Calculated properties

[HSE06, as a correction to r2SCAN+U+rVV10] nickel gallate (space group Imma), (110) surface: surface IP (HSE06) = 6.62 eV, surface electron affinity χ calculated with HSE06 = 3.47 eV
[HSE06, as a correction to r2SCAN+rVV10] Ag2Al2TeSe3 (space group C2), (001) surface: surface IP (HSE06) = 6.10 eV, surface electron affinity χ calculated with HSE06 = 3.90 eV